First-principles data

r²SCAN+rVV10 predicts that UBr2Cl in Cmcm has an effective mass of holes in the a direction of 0.73 mₑ and a hole effective mass along the c axis of 21 mₑ.